crystal; symmetry; theory; result
LiMgAs; No. 216; r2SCAN + spin-orbit coupling; "valence-band spin-orbit splitting Δ_SO 0.27 eV; VB spin splitting 0.00 meV; conduction-band spin splitting Δ_c 0.00 meV"
Hg₂SnSiP₄; No. 82; r2SCAN + spin-orbit coupling; "valence-band spin-orbit splitting Δ_SO 0.094 eV; VB spin splitting 0.00 meV; valence-band spin-splitting strength α_v 0.11 eV Å; conduction-band spin splitting Δ_c 0.00 meV; SOC-induced spin-splitting parameter α (conduction band) 0.13 eV Å"